Computed values

Crystal  Symmetry  Method  Result
RhCu2In  P4/mmm  SevenNet-l3i5 (machine-learned potential)  volume of the unit cell (4 atoms) 59.56 Å³; volume per atom 14.89 Å³
Li5AgCu  Imm2  r2SCAN+D3(BJ)  volume of the unit cell (Z = 2) 210.3 Å³
Be1 Cl4 Li2  I4̄2d, #122  r²SCAN  volume of the unit cell 553.6 Å³; number of atoms in the cell 28; volume per atom 19.77 Å³
NiAs-type PtSn  P63/mmc  HSE06  volume of the unit cell (Z = 2) 80.64 Å³; volume per atom 20.16 Å³